First-principles data

Task: estimate the r2SCAN+rVV10 result for Ag$_2$Br$_3$Cs (Cmcm).
Answer: unit-cell volume (24 atoms) 786.0 Å³ and volume per atom 32.75 Å³

Task: estimate the r²SCAN result for H$_3$HfMn (Cmcm).
Answer: unit-cell volume (20 atoms) 158.0 Å³

Task: estimate the r2SCAN+rVV10 result for emplectite (BiCuS$_2$).
Answer: unit-cell volume 345.3 Å³ and number of formula units Z 4

Task: estimate the GGA-PBEsol result for CaZn2Pb2 (P4/nmm).
Answer: unit-cell volume (10 atoms) 247.8 Å³